We ran r²SCAN+rVV10 on the (101) surface of C28H22CuN8O6 [P-1] (ending in H (out of CuH6O2) over H (out of H2O), CH (out of C2H3), CN (out of C2N), N, C2H (out of C3H2), half a plane of C, CH, half a plane of C, N, CH (out of C3H2), C2N, C (out of C2N), CH2 (out of C2H3), C, CO, HO (out of H2O), CuH5O2 (out of CuH6O2) and H2O) and found that its μ_loc (topmost Cu atoms) is 0.64 μ_B.
We ran r2SCAN meta-GGA on the (001) surface of EuPdGa3 [Cmcm] (ending in half a plane of Ga over EuPdGa) and found that its μ_loc (topmost Eu atoms) is 6.83 μ_B.
We ran r²SCAN+rVV10 on the (11-20) surface of Ba3AgUS6 [R-3c] (ending in 2 Ba over 2 S) and found that its μ_loc (topmost U atoms) is 1.17 μ_B.
We ran r2SCAN meta-GGA on Ba3Sc2O7(101) surface [No. 139] (a half-occupied layer of Ba termination above O, Ba and O) and found that its μ_loc (topmost O atoms) is 0.58 μ_B.
When Cu2ZrF8(011) surface [No. 23] (F termination above CuF) is calculated with r2SCAN meta-GGA, the μ_loc (topmost Cu atoms) is 0.70 μ_B.
We ran r2SCAN meta-GGA on the (101) face of westerveldite (iron arsenide) (As termination above Fe2As) and found that its μ_loc (topmost Fe atoms) is 2.67 μ_B.
When the (110) surface of GeV2O4F2 [Pnma] (ending in O over V) is calculated with r²SCAN+U, the μ_loc (topmost V atoms) is 1.49 μ_B.
When CaMn2As2(11-21) surface [No. 164] (Mn termination above As) is calculated with r2SCAN meta-GGA, the μ_loc (topmost Mn atoms) is 4.14 μ_B.
We ran r2SCAN meta-GGA on the (010) surface of CuZrF6 [P-1] (ending in F over 2 F) and found that its μ_loc (topmost Cu atoms) is 0.80 μ_B.
We ran r2SCAN meta-GGA on EuAl2Ge(001) surface [No. 62] (Al termination above EuGe) and found that its μ_loc (topmost Eu atoms) is 6.81 μ_B.
When the (110) surface of Mn2VGa [Fm-3m] (ending in Mn2VGa over Mn2VGa) is calculated with r2SCAN meta-GGA, the μ_loc (topmost Mn atoms) is 3.77 μ_B and the μ_loc (topmost V atoms) is 2.25 μ_B.
We ran r2SCAN meta-GGA on Sr2Mn3Sb2O2(118) surface [No. 139] (a half-occupied layer of Mn termination above SrSb) and found that its μ_loc (topmost Mn atoms) is 3.87 μ_B.